## tetragonal Er2PdH6 (I4/mmm, #139)
r²SCAN results
cell volume V (Z = 2): 164.5 Å³